With r²SCAN+rVV10, we obtain for In3ThI7 (Cm) a computed spin-orbit-corrected direct band-gap energy of 2.24 eV. With r2SCAN meta-GGA, we obtain for Ba(IO3)2·H2O (C2/c) a computed spin-orbit-corrected direct band-gap energy of 4.26 eV. Calculations on triclinic Rb3Y(IO3)6 (P-1) with r2SCAN meta-GGA yield a computed spin-orbit-corrected direct band-gap energy of 3.82 eV. With r²SCAN+rVV10, we obtain for monoclinic Rb2SnAsH (P21/m) a computed spin-orbit-corrected direct band-gap energy of 0.78 eV. Calculations on orthorhombic RbKAgBi (Amm2) with r²SCAN+rVV10 yield a computed spin-orbit-corrected direct band-gap energy of 1.13 eV. With r²SCAN+rVV10, we obtain for orthorhombic CeI3Br (Cmcm) a computed spin-orbit-corrected direct band-gap energy of 0.61 eV. With r²SCAN+rVV10, we obtain for monoclinic La2SnBr8 (C2/m) a computed spin-orbit-corrected direct band-gap energy of 2.75 eV. Calculations on Al2Te3 (Cc) with r²SCAN+rVV10 yield a computed spin-orbit-corrected direct band-gap energy of 1.83 eV. When Al2Te3 (wurtzite, P63mc) is measured, the optical gap is 2.2 eV (300 K). With r²SCAN+rVV10, we obtain for monoclinic Sr3PbBr6Cl2 (C2/m) a computed spin-orbit-corrected direct band-gap energy of 3.58 eV. Calculations on monoclinic Bi6ZnP2O14F2 (C2/c) with r2SCAN meta-GGA yield a computed spin-orbit-corrected direct band-gap energy of 2.73 eV. Calculations on trigonal KHgPaCl6 (P-31c) with r²SCAN+rVV10 yield a computed spin-orbit-corrected direct band-gap energy of 0.81 eV. Calculations on rhombohedral Li3Sc3HfSe8 (R-3m) with r2SCAN meta-GGA yield a computed spin-orbit-corrected direct band-gap energy of 1.13 eV.